r2SCAN+rVV10+SOC run on Ta2Nb2As5P3 (space group P1) (remark: doubtful: it includes the strain energy of another functional's geometry) finished: energy of mixing from TaNbAs4 and TaNbP4 in the Cm structure = 20.31 meV/atom